| compound | space group | method | volume of the conventional unit cell [Å³] | number of formula units Z |
|---|---|---|---|---|
| MoWS4 | P-6m2 | vdW-DF2 | 120.3 | 1 |